Simulation summary

When Sc$_2$LaTe$_4$ (Cmcm) is calculated with r2SCAN+rVV10, the D(E$_F$) is 0.47 per eV per atom.

We ran r2SCAN+rVV10 on CrLiKO$_4$ (I$\bar{4}$) (remark: doubtful) and found that its orientationally averaged effective hole mass (harmonic average) is 5.656 mₑ.

When AlSiS (Cmcm) is calculated with r2SCAN meta-GGA, the average volume per atom is 28.8 Å3/atom.

When AlZnCuIr (I$\bar{4}$m2) is calculated with DFT (PBEsol), the formation enthalpy is -0.39 eV atom⁻¹.

When IrCrSe$_4$ (P2$_1$/c) is calculated with HSE06 hybrid DFT, the calculated band-gap energy is 0.00 eV.

When TeS2 (R-3m) is calculated with PET-OMAD-S+D3(BJ) (machine-learned potential) (remark: doubtful: it relaxed to a cell whose proportions differ from the given one's by over 8%; without LO-TO splitting), the highest phonon wavenumber at q = 0 (without LO–TO splitting) is 297 cm^-1.

When CdSc2O4 (Fd-3m) is calculated with HSE06 hybrid DFT, the calculated direct band gap is 4.49 eV and the calculated E$_g$^SOC is 4.48 eV.

We ran r2SCAN+U on CoGeRuO6 (P-31c) and found that its relative change in magnetic moment per unit volumetric strain, (dM/M)/(dV/V) is 0.07 and its bulk modulus of elasticity is 149 GPa.